Calculated properties

InKTe2 (I4/mcm, no. 140) by DFT-LDA -> cell volume 499.5 Å³, number of atoms in the cell 16
LiNa2TeF (P4/mmm, no. 123) by DFT (PBEsol) -> volume of the conventional unit cell 93.26 Å³, number of atoms in the cell 5
InAuS2 (P3m1, no. 156) by DFT (PBE) -> unit cell volume (Z = 1) 106.4 Å³
VTi5C3 (C2/m, no. 12) by r2SCAN meta-GGA -> volume of the conventional unit cell 458.6 Å³, number of formula units Z 4
InGa6N4As3 (R3m) by PET-OMat-S (machine-learned potential) -> volume of the conventional unit cell (hexagonal axes, 42 atoms) 718.8 Å³, volume per atom 17.11 Å³
Ga2B6N5P3 (P3m1, no. 156) by HSE06 hybrid DFT -> unit-cell volume (Z = 1) 150.9 Å³
PbZnP2 (I-42d, no. 122) by r2SCAN meta-GGA -> unit cell volume 381.5 Å³, number of atoms in the cell 16
TiZrBa2O6 (P4/mmm, no. 123) by DFT (PBE) -> unit-cell volume 142.0 Å³, number of formula units Z 1
CaSeO4 (I41/a, no. 88) by HSE06+D3 -> volume of the unit cell (24 atoms) 290.4 Å³, volume per atom 12.10 Å³
SrNaKCl4 (Imma, no. 74) by r2SCAN+rVV10 -> volume of the unit cell 821.5 Å³, number of atoms in the cell 28, volume per atom 29.34 Å³
Ga2La (P6/mmm, no. 191) by DFT (PBE) -> unit cell volume (Z = 1) 72.43 Å³
W4Nb5 (I4/mmm, no. 139) by r2SCAN meta-GGA -> unit cell volume (18 atoms) 304.7 Å³